Computed values

| Compound | Symmetry | Theory | Real dielectric function ε1(633 nm) | Optical dielectric constant (imaginary part, 633 nm) |
|---|---|---|---|---|
| tetragonal Y2Ir3ZnGa4 | P-4m2, #115 | DFT (r2SCAN) | -6.8 | 15 |
| monoclinic CuRh2Se4 | C2/m, #12 | DFT (r2SCAN) | 6.6 | 21 |
| rhombohedral HfZrCN | R3m, #160 | DFT (r2SCAN) | -2.4 | 3.6 |
| hexagonal CaRh3GaSn | P-6m2, #187 | DFT (r2SCAN) | -6.6 | 17 |